First-principles data

Calculations on trigonal In2CF2 (P-3m1) with HISS+SOC yield a calculated minimum direct band gap of 1.043 eV. Calculations on NbAsO4 (Pna21) with DFT-r2SCAN yield an average volume of niobium atoms by Bader partitioning of 9.2 Å³, an average volume of arsenic atoms by Bader partitioning of 16.2 Å³ and an average volume of oxygen atoms by Bader partitioning of 13.8 Å³.